Y2CoNi [P21/m]
functional: r2SCAN
conventional cell volume (8 atoms): 163.4 Å³

In5Os(BO3)6 [P-1, no. 2]
functional: r2SCAN
unit cell volume (30 atoms): 309.3 Å³
volume per atom: 10.31 Å³

NaLiS [P4/nmm, no. 129]
functional: vdW-DF3-opt2
conventional cell volume: 103.4 Å³
number of formula units Z: 2

spinel ZnRh2O4
functional: MACE-MPA-0 (machine-learned potential)
unit-cell volume (56 atoms): 647.0 Å³